Simulation summary

Calculations on KCaAsO4 [Cmcm] with AFQMC on cohesion (with the RPA's size correction) yield an atomisation energy per atom calculated with AFQMC of 4.724 eV per atom and a proportion of the cohesion energy arising from correlation effects of 41 %.
With AFQMC on cohesion (with the RPA's size correction), we obtain for Ca2BiInO6 [R3] an atomisation energy per atom calculated with AFQMC of 4.67 eV per atom and a proportion of the cohesion energy arising from correlation effects of 46 %.